Calculated properties

Ba2SnPbO6 (space group Fm-3m) was studied in DFT-HSE06, where its unit-cell volume equals 591.7 Å³, its number of atoms in the cell equals 40 and its volume per atom equals 14.79 Å³.